Q: What does r2SCAN with HSE06 band edges give for a Fe substitutional on Ce in fluorite cerium dioxide (in the growth that favours it most) (remark: further charges may be stable)?
A: The formation energy at the VBM for charge state 0 is 3.35 eV and the formation energy at the VBM for charge state -1 is 4.78 eV.

Task: estimate the r2SCAN meta-GGA result for Y2GeO7C (No. 2) (temp. 300 K).
Answer: frequency at which the normalised accumulated lattice thermal conductivity for 100 nm crystallites reaches 50% 76 1/cm and frequency at which the normalised accumulated lattice thermal conductivity for 100 nm crystallites reaches 90% 228 1/cm

Q: What does r2SCAN meta-GGA give for ZnO (No. 186) (temp. 300 K)?
A: The lattice thermal conductivity is 37 W m⁻¹ K⁻¹, the lattice thermal conductivity κ_pure of isotopically pure material is 41 W m⁻¹ K⁻¹, the lattice thermal conductivity at a grain size of 100 nm is 18 W m⁻¹ K⁻¹, the thermal diffusivity due to phonons is 13 mm²/s, the C_V is 2.81 MJ/(m³ K) and the anharmonic linewidth/frequency (heat-capacity-weighted, %) is 0.74.
Measurements on ZnO (hexagonal, P63mc) find a thermal conductivity of 54 W/(m K) (300 K, mean over crystal axes).

Task: estimate the r2SCAN meta-GGA result for Nb2Co7 (Fmmm) (at 600 K) (remark: metallic, and in good metals electrons carry most of the heat; the lattice part leaves out scattering by electrons, so may be too high).
Answer: κ_lat (a axis) 5.5 W m⁻¹ K⁻¹, κ_lat (b axis) 5.0 W m⁻¹ K⁻¹ and c-axis phonon thermal conductivity k_ph 4.5 W m⁻¹ K⁻¹

Task: estimate the DFT (PBEsol) result for the Ir_i^{0} defect in GaIr2Ca3 (No. 167) (calculated in a cell of 24 atoms).
Answer: density of states within about 0.4 eV of the Fermi energy 0.494 states/eV per atom

Q: What does r2SCAN+rVV10 with HSE06 band edges give for O on P's site in Ca6Bi2AsP (P21/c)?
A: The transition level ε(+1/0) measured from the VBM is 1.36 eV and the transition level ε(+1/0) measured down from the CBM is 0.01 eV.

Task: estimate the r2SCAN with HSE06 band edges result for the Li_i defect in Bi2P4O13 (No. 15).
Answer: ZPL (h⁺ capture at q = 0) 4.78 eV, lattice reorganization energy λ (h⁺ capture, initial q = 0) 2.11 eV, mean phonon energy E_ph for capture of a hole by the 0 charge state 45 meV, classical barrier height E_b for nonradiative h⁺ capture at q = 0 0.85 eV, emission peak energy for radiative hole capture in charge state 0 2.67 eV and spectral width of the emission at room temperature (h⁺ capture, initial q = 0) 0.86 eV

Q: What does r2SCAN meta-GGA give for Fe2VSi (No. 216) (remark: doubtful)?
A: The density of states within about 0.4 eV of the Fermi energy is 0.545 states/eV per atom, the spin polarisation in the vicinity of the Fermi level is -38.44 % and the largest on-site spin moment is 2.778 μ_B.

Task: estimate the PET-MAD-S 1.6 (machine-learned potential) result for AlRuNb6C4 (No. 187).
Answer: lowest q = 0 optical phonon frequency ν_opt (minus sign if imaginary) 47.21 1/cm

Q: What does r2SCAN meta-GGA give for Pt3Co2Ti4 (No. 164)?
A: The interband part of Im ε(ω) at a photon energy of 3 eV is 22 and the interband part of Im ε(ω) at a photon energy of 5 eV is 11.

Task: estimate the r2SCAN meta-GGA result for GaCaF5 (No. 15).
Answer: bulk elastic modulus 83 GPa

Task: estimate the r2SCAN+U and HSE06 result for MoFe2O4 (No. 12).
Answer: largest ω_LO among the polar modes 676 1/cm

Task: estimate the HSE06 hybrid DFT result for Fe on Sc's site in Ca2ScSbO6 (P21/c).
Answer: transition level ε(−1/−3) measured from the VBM 5.33 eV and transition level ε(−1/−3) measured down from the CBM 0.45 eV

Task: estimate the mBJ result for MgHgO2 (Pmmn) (remark: doubtful).
Answer: direction-averaged hole mass m_h (harmonic mean) 2.140 m₀

Q: What does r2SCAN+U give for columbite-type V2NiO6 (temp. 600 K)?
A: The frequency at which the normalised accumulated lattice thermal conductivity for 100 nm crystallites reaches 50% is 90 1/cm and the frequency at which the normalised accumulated lattice thermal conductivity for 100 nm crystallites reaches 90% is 288 1/cm.

Task: estimate the r2SCAN with spin–orbit coupling result for positive charge carriers (holes) in ZnCu2GeTe4 (No. 82) (remark: The undoped crystal's own electrons and holes change the coefficient by 10 μV/K or more up to 10²⁰ per cm³ at 300 K, up to 10²⁰ at 600 K and up to 10²⁰ at 900 K, and the second set's often at heavier doping and lower temperature too. Those values, of which some even have their sign reversed, hang on the overlap, and on giving electrons and holes the same relaxation time. r2SCAN can close a real gap. HSE06 gives these bands a gap of 0.37 eV).
Answer: maximum power factor per unit relaxation time (PF/τ) for Seebeck magnitudes ≥ 100 μV/K at 600 K 13 ×10¹⁰ W/(m K² s) and maximum power factor per unit relaxation time (PF/τ) for Seebeck magnitudes ≥ 100 μV/K at 900 K 36 ×10¹⁰ W/(m K² s)